{"formula": "ordered Hf0.5Ti0.5N", "sg": "R-3m, rhombohedral", "xc": "a learned potential, harmonic, at constant volume, on a structure that the potential relaxed and DFT didn't", "harmonic vibrational heat capacity at T = 298 K using a machine-learning force field (MLFF) [J/(mol K)]": 37.8}